Calculated properties

Crystal & Symmetry & Method & Remark & Energy barrier for dissociating gaseous CO$_2$ on the surface (r²SCAN) [eV] & ΔE‡_diss(CO$_2$*, r²SCAN) [eV] & E$_{TS}$ for CO$_2$ dissociation in r2SCAN [eV] & CO$_2$ dissociated-state energy with the fragments next to each other (r2SCAN meta-GGA) [eV] \\
\hline
MgPt$_3$In$_5$Te (111) surface & Fmm2, No. 42 & r2SCAN & on the MgIn side of (111), C next to Pt, O to In and Mg & 0.19 & 0.95 & 0.19 & -1.12 \\